First-principles data

Li2GeO3 (Imm2) was studied in HSE06, where its hole mass (harmonic mean over directions) equals 2.115 m_e. Within PBEsol, B$_{6}$Ga$_{2}$N$_{5}$P$_{3}$ (P3m1) (remark: doubtful: the gap is so narrow that the bands may be inverted) is found to have a hole mass (harmonic mean over directions) of 0.382 m_e. C2H6Cd (P21/c) was studied in LDA (remark: doubtful), where its hole mass (harmonic mean over directions) equals 1.687 m_e. Within PBEsol, AgAlGeO$_{4}$ (I$\bar{4}$) (ordering with I$\bar{4}$ symmetry, 33% of pairs unlike) is found to have a hole mass (harmonic mean over directions) of 4.066 m_e and an energy relative to the I-4 order with 100% unlike pairs of 46.04 meV/atom. ordered CdS$_{0.8}$Se$_{0.2}$ (R3m) (under biaxial strain of +0.5% in the (0001) plane) was studied in r²SCAN, where its hole mass (harmonic mean over directions) equals 0.396 m_e, its energy relative to the unstrained cell equals 0.261 meV/atom and its mean in-plane stress, positive in tension equals 0.476 GPa. Within r²SCAN+SOC, C$_{4}$H$_{7}$BrINTe$_{2}$ (Cc) (+2% strain applied along the [001] axis) is found to have a hole mass (harmonic mean over directions) of 2.535 m_e. AsCd$_{2}$P$_{3}$Sn$_{2}$ (C2) was studied in r²SCAN, where its hole mass (harmonic mean over directions) equals 0.120 m_e. Within SG4, YBO2Se (Cmc21) (+2.4% uniaxial strain along [010], other dimensions held) (remark: doubtful) is found to have a hole mass (harmonic mean over directions) of 0.672 m_e. Ba$_{5}$Bi$_{2}$OS (P4/mmm) was studied in SCAN, where its hole mass (harmonic mean over directions) equals 0.215 m_e. C$_{6}$H$_{14}$N$_{2}$Te$_{10}$ (P$\bar{1}$) was studied in PBEsol (remark: doubtful), where its hole mass (harmonic mean over directions) equals 1.213 m_e. SrBiO3 (P21/c) (+3% biaxial strain in the (010) plane) was studied in PBEsol (remark: doubtful), where its hole mass (harmonic mean over directions) equals 1.025 m_e. Within PBEsol, La$_{2}$LuO$_{9}$Y$_{3}$ (P3m1) is found to have a hole mass (harmonic mean over directions) of 7.125 m_e. Within r²SCAN, Al$_{4}$AsPSb$_{2}$ (Pmm2) is found to have a hole mass (harmonic mean over directions) of 0.256 m_e. AlAsCsH (P3m1) was studied in r²SCAN (remark: doubtful), where its hole mass (harmonic mean over directions) equals 1.125 m_e. HgMg$_{2}$P$_{2}$ (P3m1) was studied in PBEsol (remark: doubtful: the gap is so narrow that the bands may be inverted), where its hole mass (harmonic mean over directions) equals 0.552 m_e. Within r²SCAN, GaAl2B2P5 (R3m) is found to have a hole mass (harmonic mean over directions) of 0.357 m_e and a median energy of the optical transitions of 5.356 eV.